{"formula": "amorphous carbon-hydrogen (78 at.% C and 22 at.% H, density 2.063 g/cm³)", "xc": "r²SCAN+rVV10", "remark": "a learned potential made the glass; this method failed its lab check; its conductivities tend to be low", "Allen-Feldman thermal conductivity (100 K) [W/(m K)]": 0.401, "Allen-Feldman thermal conductivity (150 K) [W/(m K)]": 0.682, "Allen-Feldman thermal conductivity (200 K) [W/(m K)]": 0.947, "Allen-Feldman thermal conductivity (250 K) [W/(m K)]": 1.18, "Allen-Feldman thermal conductivity (400 K) [W/(m K)]": 1.68, "Allen-Feldman thermal conductivity (500 K) [W/(m K)]": 1.88}
{"formula": "amorphous indium gallium oxide (Ga/(In+Ga) = 0.32)", "xc": "r²SCAN+rVV10", "remark": "a learned potential made the glass; this method failed its lab check; its conductivities tend to be low", "Allen-Feldman thermal conductivity (600 K) [W/(m K)]": 0.856}
{"formula": "amorphous Si₀.₇₄N₀.₁₇O₀.₀₉ (density 2.383 g/cm³)", "xc": "r²SCAN+rVV10", "remark": "a learned potential made the glass; this method failed its lab check; its conductivities tend to be low", "Allen-Feldman thermal conductivity (100 K) [W/(m K)]": 0.414, "Allen-Feldman thermal conductivity (150 K) [W/(m K)]": 0.567, "Allen-Feldman thermal conductivity (200 K) [W/(m K)]": 0.659, "Allen-Feldman thermal conductivity (250 K) [W/(m K)]": 0.715, "Allen-Feldman thermal conductivity (400 K) [W/(m K)]": 0.792, "Allen-Feldman thermal conductivity (500 K) [W/(m K)]": 0.813}
{"formula": "amorphous S₀.₇₃As₀.₁₉Te₀.₀₈", "xc": "r²SCAN+rVV10", "remark": "a learned potential made the glass; this method failed its lab check; its conductivities tend to be low", "Allen-Feldman thermal conductivity (100 K) [W/(m K)]": 0.138, "Allen-Feldman thermal conductivity (150 K) [W/(m K)]": 0.148, "Allen-Feldman thermal conductivity (200 K) [W/(m K)]": 0.153, "Allen-Feldman thermal conductivity (250 K) [W/(m K)]": 0.156, "Allen-Feldman thermal conductivity (400 K) [W/(m K)]": 0.159, "Allen-Feldman thermal conductivity (500 K) [W/(m K)]": 0.160}
{"formula": "amorphous Hf78Ba22 oxide", "xc": "r²SCAN+rVV10", "remark": "a learned potential made the glass; this method failed its lab check; its conductivities tend to be low", "Allen-Feldman thermal conductivity (600 K) [W/(m K)]": 0.771}
{"formula": "amorphous Se₀.₅₉Ge₀.₂₅Sb₀.₁₆", "xc": "r²SCAN+rVV10", "remark": "a learned potential made the glass; this method failed its lab check; its conductivities tend to be low", "Allen-Feldman thermal conductivity (100 K) [W/(m K)]": 0.142, "Allen-Feldman thermal conductivity (150 K) [W/(m K)]": 0.151, "Allen-Feldman thermal conductivity (200 K) [W/(m K)]": 0.155, "Allen-Feldman thermal conductivity (250 K) [W/(m K)]": 0.157, "Allen-Feldman thermal conductivity (400 K) [W/(m K)]": 0.159, "Allen-Feldman thermal conductivity (500 K) [W/(m K)]": 0.160}
{"formula": "amorphous Si oxynitride with 27% N", "xc": "r²SCAN+rVV10", "remark": "a learned potential made the glass; this method failed its lab check; its conductivities tend to be low", "Allen-Feldman thermal conductivity (100 K) [W/(m K)]": 0.442, "Allen-Feldman thermal conductivity (150 K) [W/(m K)]": 0.661, "Allen-Feldman thermal conductivity (200 K) [W/(m K)]": 0.821, "Allen-Feldman thermal conductivity (250 K) [W/(m K)]": 0.941, "Allen-Feldman thermal conductivity (400 K) [W/(m K)]": 1.16, "Allen-Feldman thermal conductivity (500 K) [W/(m K)]": 1.24}
{"formula": "amorphous InSnOx (In:Sn = 66:34)", "xc": "r²SCAN+rVV10", "remark": "a learned potential made the glass; this method failed its lab check; its conductivities tend to be low", "Allen-Feldman thermal conductivity (600 K) [W/(m K)]": 0.883}
{"formula": "amorphous As17Sb13Se44Te26", "xc": "r²SCAN+rVV10", "remark": "a learned potential made the glass; this method failed its lab check; its conductivities tend to be low", "Allen-Feldman thermal conductivity (100 K) [W/(m K)]": 0.139, "Allen-Feldman thermal conductivity (150 K) [W/(m K)]": 0.145, "Allen-Feldman thermal conductivity (200 K) [W/(m K)]": 0.147, "Allen-Feldman thermal conductivity (250 K) [W/(m K)]": 0.148, "Allen-Feldman thermal conductivity (400 K) [W/(m K)]": 0.150, "Allen-Feldman thermal conductivity (500 K) [W/(m K)]": 0.150}
{"formula": "an amorphous solid of 12.2% Y2O3, 22.0% Al2O3, 65.8% SiO2 by moles", "xc": "r²SCAN+rVV10", "remark": "a learned potential made the glass; this method failed its lab check; its conductivities tend to be low", "Allen-Feldman thermal conductivity (600 K) [W/(m K)]": 1.05}
{"formula": "amorphous Se₀.₄₉As₀.₂₈Ga₀.₁₂Ge₀.₁₁", "xc": "r²SCAN+rVV10", "remark": "a learned potential made the glass; this method failed its lab check; its conductivities tend to be low", "Allen-Feldman thermal conductivity (100 K) [W/(m K)]": 0.159, "Allen-Feldman thermal conductivity (150 K) [W/(m K)]": 0.171, "Allen-Feldman thermal conductivity (200 K) [W/(m K)]": 0.176, "Allen-Feldman thermal conductivity (250 K) [W/(m K)]": 0.179, "Allen-Feldman thermal conductivity (400 K) [W/(m K)]": 0.182, "Allen-Feldman thermal conductivity (500 K) [W/(m K)]": 0.183}
{"formula": "amorphous Zn48Ge30Ga12W10 oxide", "xc": "r²SCAN+rVV10", "remark": "a learned potential made the glass; this method failed its lab check; its conductivities tend to be low", "Allen-Feldman thermal conductivity (600 K) [W/(m K)]": 0.737}
{"formula": "amorphous 43.9La2O3-56.1TiO2 (mol%)", "xc": "r²SCAN+rVV10", "remark": "a learned potential made the glass; this method failed its lab check; its conductivities tend to be low", "Allen-Feldman thermal conductivity (100 K) [W/(m K)]": 0.409, "Allen-Feldman thermal conductivity (150 K) [W/(m K)]": 0.555, "Allen-Feldman thermal conductivity (200 K) [W/(m K)]": 0.657, "Allen-Feldman thermal conductivity (250 K) [W/(m K)]": 0.728, "Allen-Feldman thermal conductivity (400 K) [W/(m K)]": 0.839, "Allen-Feldman thermal conductivity (500 K) [W/(m K)]": 0.873}
{"formula": "amorphous O-P (28.6 at.% P, balance O)", "xc": "r²SCAN+rVV10", "remark": "a learned potential made the glass; this method failed its lab check; its conductivities tend to be low", "Allen-Feldman thermal conductivity (100 K) [W/(m K)]": 0.283, "Allen-Feldman thermal conductivity (150 K) [W/(m K)]": 0.383, "Allen-Feldman thermal conductivity (200 K) [W/(m K)]": 0.460, "Allen-Feldman thermal conductivity (250 K) [W/(m K)]": 0.518, "Allen-Feldman thermal conductivity (400 K) [W/(m K)]": 0.631, "Allen-Feldman thermal conductivity (500 K) [W/(m K)]": 0.675}
{"formula": "amorphous Te₀.₅Sb₀.₂₇As₀.₁₇Se₀.₀₆", "xc": "r²SCAN+rVV10", "remark": "a learned potential made the glass; this method failed its lab check; its conductivities tend to be low", "Allen-Feldman thermal conductivity (100 K) [W/(m K)]": 0.147, "Allen-Feldman thermal conductivity (150 K) [W/(m K)]": 0.153, "Allen-Feldman thermal conductivity (200 K) [W/(m K)]": 0.155, "Allen-Feldman thermal conductivity (250 K) [W/(m K)]": 0.156, "Allen-Feldman thermal conductivity (400 K) [W/(m K)]": 0.157, "Allen-Feldman thermal conductivity (500 K) [W/(m K)]": 0.157}
{"formula": "amorphous Zn64Sn31In5 oxide", "xc": "r²SCAN+rVV10", "remark": "a learned potential made the glass; this method failed its lab check; its conductivities tend to be low", "Allen-Feldman thermal conductivity (600 K) [W/(m K)]": 0.894}
{"formula": "amorphous silicon-nitrogen-hydrogen (35 at.% Si, 40 at.% N and 25 at.% H, density 2.062 g/cm³)", "xc": "r²SCAN+rVV10", "remark": "a learned potential made the glass; this method failed its lab check; its conductivities tend to be low", "Allen-Feldman thermal conductivity (100 K) [W/(m K)]": 0.294, "Allen-Feldman thermal conductivity (150 K) [W/(m K)]": 0.444, "Allen-Feldman thermal conductivity (200 K) [W/(m K)]": 0.559, "Allen-Feldman thermal conductivity (250 K) [W/(m K)]": 0.647, "Allen-Feldman thermal conductivity (400 K) [W/(m K)]": 0.810, "Allen-Feldman thermal conductivity (500 K) [W/(m K)]": 0.869}
{"formula": "amorphous Se₀.₄₁Ge₀.₃₂Sb₀.₂₇", "xc": "r²SCAN+rVV10", "remark": "a learned potential made the glass; this method failed its lab check; its conductivities tend to be low", "Allen-Feldman thermal conductivity (600 K) [W/(m K)]": 0.171}
{"formula": "amorphous Te₀.₆₆Sb₀.₂₇Ge₀.₀₇", "xc": "r²SCAN+rVV10", "remark": "a learned potential made the glass; this method failed its lab check; its conductivities tend to be low", "Allen-Feldman thermal conductivity (100 K) [W/(m K)]": 0.145, "Allen-Feldman thermal conductivity (150 K) [W/(m K)]": 0.150, "Allen-Feldman thermal conductivity (200 K) [W/(m K)]": 0.152, "Allen-Feldman thermal conductivity (250 K) [W/(m K)]": 0.154, "Allen-Feldman thermal conductivity (400 K) [W/(m K)]": 0.155, "Allen-Feldman thermal conductivity (500 K) [W/(m K)]": 0.155}
{"formula": "amorphous silicon magnesium oxynitride (Si₀.₉₅Mg₀.₀₅O₁.₅₁₇N₀.₂₈₉)", "xc": "r²SCAN+rVV10", "remark": "a learned potential made the glass; the cells have voids; this method failed its lab check; its conductivities tend to be low", "Allen-Feldman thermal conductivity (600 K) [W/(m K)]": 1.18}
{"formula": "amorphous Zr₀.₈₄Y₀.₁₆O₁.₉₂", "xc": "r²SCAN+rVV10", "remark": "a learned potential made the glass; this method failed its lab check; its conductivities tend to be low", "Allen-Feldman thermal conductivity (100 K) [W/(m K)]": 0.501, "Allen-Feldman thermal conductivity (150 K) [W/(m K)]": 0.715, "Allen-Feldman thermal conductivity (200 K) [W/(m K)]": 0.864, "Allen-Feldman thermal conductivity (250 K) [W/(m K)]": 0.967, "Allen-Feldman thermal conductivity (400 K) [W/(m K)]": 1.12, "Allen-Feldman thermal conductivity (500 K) [W/(m K)]": 1.17}
{"formula": "amorphous Hf₀.₅₇Nb₀.₂₃Ti₀.₂O₂.₁₂", "xc": "r²SCAN+rVV10", "remark": "a learned potential made the glass; this method failed its lab check; its conductivities tend to be low", "Allen-Feldman thermal conductivity (100 K) [W/(m K)]": 0.394, "Allen-Feldman thermal conductivity (150 K) [W/(m K)]": 0.554, "Allen-Feldman thermal conductivity (200 K) [W/(m K)]": 0.678, "Allen-Feldman thermal conductivity (250 K) [W/(m K)]": 0.770, "Allen-Feldman thermal conductivity (400 K) [W/(m K)]": 0.926, "Allen-Feldman thermal conductivity (500 K) [W/(m K)]": 0.976}
{"formula": "amorphous Se₀.₆₈Te₀.₂₇As₀.₀₅", "xc": "r²SCAN+rVV10", "remark": "a learned potential made the glass; this method failed its lab check; its conductivities tend to be low", "Allen-Feldman thermal conductivity (100 K) [W/(m K)]": 0.127, "Allen-Feldman thermal conductivity (150 K) [W/(m K)]": 0.132, "Allen-Feldman thermal conductivity (200 K) [W/(m K)]": 0.134, "Allen-Feldman thermal conductivity (250 K) [W/(m K)]": 0.135, "Allen-Feldman thermal conductivity (400 K) [W/(m K)]": 0.136, "Allen-Feldman thermal conductivity (500 K) [W/(m K)]": 0.136}
{"formula": "amorphous C-Si-N (12 at.% Si and 10 at.% N, balance C, density 2.851 g/cm³)", "xc": "r²SCAN+rVV10", "remark": "a learned potential made the glass; the alloy has partly unmixed; this method failed its lab check; its conductivities tend to be low", "Allen-Feldman thermal conductivity (600 K) [W/(m K)]": 2.35}
{"formula": "amorphous aluminum silicon oxynitride (Al₀.₅Si₀.₅O₀.₉₁₂N₀.₅₅₉)", "xc": "r²SCAN+rVV10", "remark": "a learned potential made the glass; this method failed its lab check; its conductivities tend to be low", "Allen-Feldman thermal conductivity (100 K) [W/(m K)]": 0.501, "Allen-Feldman thermal conductivity (150 K) [W/(m K)]": 0.783, "Allen-Feldman thermal conductivity (200 K) [W/(m K)]": 0.995, "Allen-Feldman thermal conductivity (250 K) [W/(m K)]": 1.15, "Allen-Feldman thermal conductivity (400 K) [W/(m K)]": 1.42, "Allen-Feldman thermal conductivity (500 K) [W/(m K)]": 1.51}
{"formula": "amorphous Se₀.₃As₀.₂₉Sb₀.₂₂Te₀.₁₉", "xc": "r²SCAN+rVV10", "remark": "a learned potential made the glass; this method failed its lab check; its conductivities tend to be low", "Allen-Feldman thermal conductivity (600 K) [W/(m K)]": 0.147}
{"formula": "amorphous Al₀.₅₁Ta₀.₄₉O₁.₉₉", "xc": "r²SCAN+rVV10", "remark": "a learned potential made the glass; this method failed its lab check; its conductivities tend to be low", "Allen-Feldman thermal conductivity (100 K) [W/(m K)]": 0.346, "Allen-Feldman thermal conductivity (150 K) [W/(m K)]": 0.494, "Allen-Feldman thermal conductivity (200 K) [W/(m K)]": 0.606, "Allen-Feldman thermal conductivity (250 K) [W/(m K)]": 0.691, "Allen-Feldman thermal conductivity (400 K) [W/(m K)]": 0.841, "Allen-Feldman thermal conductivity (500 K) [W/(m K)]": 0.892}
{"formula": "amorphous Ta₀.₅₈Pb₀.₃₁Al₀.₁₁O₁.₉₃", "xc": "r²SCAN+rVV10", "remark": "a learned potential made the glass; this method failed its lab check; its conductivities tend to be low", "Allen-Feldman thermal conductivity (100 K) [W/(m K)]": 0.275, "Allen-Feldman thermal conductivity (150 K) [W/(m K)]": 0.367, "Allen-Feldman thermal conductivity (200 K) [W/(m K)]": 0.435, "Allen-Feldman thermal conductivity (250 K) [W/(m K)]": 0.486, "Allen-Feldman thermal conductivity (400 K) [W/(m K)]": 0.573, "Allen-Feldman thermal conductivity (500 K) [W/(m K)]": 0.601}
{"formula": "amorphous Zr66Sc22Al6Nb6 oxide", "xc": "r²SCAN+rVV10", "remark": "a learned potential made the glass; this method failed its lab check; its conductivities tend to be low", "Allen-Feldman thermal conductivity (100 K) [W/(m K)]": 0.515, "Allen-Feldman thermal conductivity (150 K) [W/(m K)]": 0.748, "Allen-Feldman thermal conductivity (200 K) [W/(m K)]": 0.915, "Allen-Feldman thermal conductivity (250 K) [W/(m K)]": 1.03, "Allen-Feldman thermal conductivity (400 K) [W/(m K)]": 1.21, "Allen-Feldman thermal conductivity (500 K) [W/(m K)]": 1.27}
{"formula": "amorphous Hf95Al5 oxynitride with 14% N", "xc": "r²SCAN+rVV10", "remark": "a learned potential made the glass; this method failed its lab check; its conductivities tend to be low", "Allen-Feldman thermal conductivity (100 K) [W/(m K)]": 0.417, "Allen-Feldman thermal conductivity (150 K) [W/(m K)]": 0.577, "Allen-Feldman thermal conductivity (200 K) [W/(m K)]": 0.701, "Allen-Feldman thermal conductivity (250 K) [W/(m K)]": 0.793, "Allen-Feldman thermal conductivity (400 K) [W/(m K)]": 0.943, "Allen-Feldman thermal conductivity (500 K) [W/(m K)]": 0.990}
{"formula": "amorphous ZrSiO4", "xc": "r²SCAN+rVV10", "remark": "a learned potential made the glass; this method failed its lab check; its conductivities tend to be low", "Allen-Feldman thermal conductivity (600 K) [W/(m K)]": 0.917}